| compound | space group | system | expt. | method | remark | calculated Eg (optical) [eV] |
|---|---|---|---|---|---|---|
| Cs₂CdSn₃Se₈ | P2₁2₁2₁, orthorhombic | after r2SCAN+rVV10 structural relaxation | band gap 2.16 eV (orthorhombic) | G0W0 and the Wannier-Mott model, for the lowest exciton, which may be dark or indirect | with the binding by the Wannier–Mott model | 2.38 |